First-principles data

Calculations on tetragonal NiPtCo₂N (space group P4/mmm, no. 123) (at 10 GPa) with DFT-r2SCAN yield a bulk modulus of 278 GPa.
Calculations on defect chalcopyrite In₂ZnTe₄ with r2SCAN+rVV10 yield a bulk modulus of 32 GPa.